Simulation summary

When C<sub>7</sub>H<sub>6</sub>N<sub>4</sub> (P2<sub>1</sub>/c) is calculated with r2SCAN+rVV10, the mean net atomic charge of C from Bader analysis is 0.18 e, the mean net atomic charge of H from Bader analysis is 0.10 e and the mean net atomic charge of N from Bader analysis is -0.46 e.

We ran r2SCAN on Ni<sub>4</sub>Se<sub>3</sub>S (Pmn2<sub>1</sub>) and found that its mean net atomic charge of Ni from Bader analysis is 0.40 e, its mean net atomic charge of Se from Bader analysis is -0.35 e and its mean net atomic charge of S from Bader analysis is -0.56 e.

We ran r2SCAN on CaMgSi2O6 (C2/c) and found that its mean net atomic charge of Ca from Bader analysis is 1.61 e, its mean net atomic charge of Mg from Bader analysis is 1.76 e, its mean net atomic charge of Si from Bader analysis is 3.33 e and its mean net atomic charge of O from Bader analysis is -1.67 e.

We ran r2SCAN on CsAg<sub>2</sub>AsO<sub>4</sub> (I-42m) and found that its mean net atomic charge of Cs from Bader analysis is 0.84 e, its mean net atomic charge of Ag from Bader analysis is 0.65 e, its mean net atomic charge of As from Bader analysis is 2.75 e and its mean net atomic charge of O from Bader analysis is -1.23 e.

We ran r2SCAN on Fe<sub>2</sub>MnAl (F-43m) and found that its mean net atomic charge of Fe from Bader analysis is -0.45 e, its mean net atomic charge of Mn from Bader analysis is -0.21 e and its mean net atomic charge of Al from Bader analysis is 1.12 e.

We ran r2SCAN on Mg<sub>2</sub>TaRh<sub>5</sub>B<sub>2</sub> (P4/mbm) and found that its mean net atomic charge of Mg from Bader analysis is 1.64 e, its mean net atomic charge of Ta from Bader analysis is 1.37 e, its mean net atomic charge of Rh from Bader analysis is -0.89 e and its mean net atomic charge of B from Bader analysis is -0.09 e.

When CsNaHfSe<sub>3</sub> (Cmcm) is calculated with r2SCAN+rVV10, the mean net atomic charge of Cs from Bader analysis is 0.82 e, the mean net atomic charge of Na from Bader analysis is 0.85 e, the mean net atomic charge of Hf from Bader analysis is 2.04 e and the mean net atomic charge of Se from Bader analysis is -1.23 e.

When YZrNi<sub>2</sub> (Amm2) is calculated with r2SCAN, the mean net atomic charge of Y from Bader analysis is 1.51 e, the mean net atomic charge of Zr from Bader analysis is 1.33 e and the mean net atomic charge of Ni from Bader analysis is -1.42 e.

When Ba2LaCu3O7 (Pmmm) is calculated with r2SCAN, the mean net atomic charge of Ba from Bader analysis is 1.56 e, the mean net atomic charge of La from Bader analysis is 2.12 e, the mean net atomic charge of Cu from Bader analysis is 1.11 e and the mean net atomic charge of O from Bader analysis is -1.22 e.

We ran r2SCAN on Sc<sub>2</sub>Pd<sub>8</sub>As (P4/mmm) and found that its mean net atomic charge of Sc from Bader analysis is 1.67 e, its mean net atomic charge of Pd from Bader analysis is -0.44 e and its mean net atomic charge of As from Bader analysis is 0.17 e.

We ran r2SCAN on Ca2Au2ZnIn3 (Cm) and found that its mean net atomic charge of Ca from Bader analysis is 1.40 e, its mean net atomic charge of Au from Bader analysis is -1.35 e, its mean net atomic charge of Zn from Bader analysis is 0.01 e and its mean net atomic charge of In from Bader analysis is -0.03 e.

We ran r2SCAN+U on Na<sub>2</sub>Ni(PO<sub>4</sub>)F (P2<sub>1</sub>/c) and found that its mean net atomic charge of Na from Bader analysis is 0.89 e, its mean net atomic charge of Ni from Bader analysis is 1.42 e, its mean net atomic charge of P from Bader analysis is 3.87 e, its mean net atomic charge of O from Bader analysis is -1.57 e and its mean net atomic charge of F from Bader analysis is -0.81 e.

When triclinic RbTl2UI8 (P-1, triclinic) is calculated with r2SCAN+U, the mean net atomic charge of Rb from Bader analysis is 0.86 e, the mean net atomic charge of Tl from Bader analysis is 0.61 e, the mean net atomic charge of U from Bader analysis is 2.01 e and the mean net atomic charge of I from Bader analysis is -0.51 e.

We ran r2SCAN+rVV10 on C<sub>9</sub>H<sub>7</sub>ClN<sub>2</sub>O<sub>2</sub> (P-1) and found that its mean net atomic charge of C from Bader analysis is 0.12 e, its mean net atomic charge of O from Bader analysis is -0.54 e, its mean net atomic charge of N from Bader analysis is -0.50 e and its mean net atomic charge of Cl from Bader analysis is -0.25 e.

We ran r2SCAN+rVV10 on C<sub>13</sub>H<sub>16</sub>Br<sub>2</sub>Zr (P-1) and found that its mean net atomic charge of Zr from Bader analysis is 2.08 e, its mean net atomic charge of C from Bader analysis is -0.13 e, its mean net atomic charge of H from Bader analysis is 0.06 e and its mean net atomic charge of Br from Bader analysis is -0.64 e.

When La<sub>3</sub>MgNi<sub>8</sub> (R3m) is calculated with r2SCAN, the mean net atomic charge of La from Bader analysis is 1.13 e, the mean net atomic charge of Mg from Bader analysis is 1.51 e and the mean net atomic charge of Ni from Bader analysis is -0.61 e.

We ran r2SCAN on NaAg(NO<sub>3</sub>)<sub>2</sub> (C2/c) and found that its mean net atomic charge of Na from Bader analysis is 0.91 e, its mean net atomic charge of Ag from Bader analysis is 0.79 e, its mean net atomic charge of N from Bader analysis is 0.90 e and its mean net atomic charge of O from Bader analysis is -0.58 e.

When PbGe4O9 (P321) is calculated with r2SCAN, the mean net atomic charge of Pb from Bader analysis is 1.58 e, the mean net atomic charge of Ge from Bader analysis is 2.51 e and the mean net atomic charge of O from Bader analysis is -1.29 e.

We ran r2SCAN on Zr<sub>3</sub>Co<sub>8</sub>Au (P3m1) and found that its mean net atomic charge of Zr from Bader analysis is 1.51 e, its mean net atomic charge of Co from Bader analysis is -0.45 e and its mean net atomic charge of Au from Bader analysis is -0.93 e.

When SrCaAl (C2/m) is calculated with r2SCAN, the mean net atomic charge of Sr from Bader analysis is 1.20 e, the mean net atomic charge of Ca from Bader analysis is 0.52 e and the mean net atomic charge of Al from Bader analysis is -1.68 e.

We ran r2SCAN on Ca<sub>2</sub>YNi<sub>9</sub> (R-3m) and found that its mean net atomic charge of Ca from Bader analysis is 1.25 e, its mean net atomic charge of Y from Bader analysis is 1.72 e and its mean net atomic charge of Ni from Bader analysis is -0.47 e.

When Sc<sub>2</sub>CoNiGa<sub>4</sub> (Amm2) is calculated with r2SCAN, the mean net atomic charge of Sc from Bader analysis is 1.56 e, the mean net atomic charge of Co from Bader analysis is -0.89 e, the mean net atomic charge of Ni from Bader analysis is -0.93 e and the mean net atomic charge of Ga from Bader analysis is -0.32 e.

When Pd<sub>6</sub>Cu<sub>2</sub>Sn (C2/m) is calculated with r2SCAN, the mean net atomic charge of Pd from Bader analysis is -0.22 e, the mean net atomic charge of Cu from Bader analysis is 0.24 e and the mean net atomic charge of Sn from Bader analysis is 0.84 e.

We ran r2SCAN on LaYIrPd (F-43m) and found that its mean net atomic charge of La from Bader analysis is 1.40 e, its mean net atomic charge of Y from Bader analysis is 1.68 e, its mean net atomic charge of Ir from Bader analysis is -1.88 e and its mean net atomic charge of Pd from Bader analysis is -1.19 e.